{"formula": "ScFe2Si2", "sg": "Pbcm", "xc": "r²SCAN", "splitting between the top valence band and the next same-spin band [eV]": 0.00}
{"formula": "Ca2PuO5", "sg": "C2/c", "xc": "r2SCAN+U", "Pu 6d orbital occupancy per atom": 1.6, "Pu 6d-band center vs. VBM (occupied states) [eV]": -3.42, "Pu 5f orbital occupancy per atom": 4.7, "Pu 5f-band center vs. VBM (occupied states) [eV]": -1.89, "O 2p orbital occupancy per atom": 4.8, "O 2p-band center vs. VBM (occupied states) [eV]": -2.34}